{"formula": "Fe2AlO2(BO3)", "sg": "Pbam", "xc": "r2SCAN+U", "remark": "the magnetic order is undecided", "total spin moment [μB per formula unit]": 4.00}
{"formula": "PaNaXe2Cl6", "sg": "Fm-3m", "xc": "r2SCAN+rVV10", "total spin moment per formula unit [μB]": 0.00}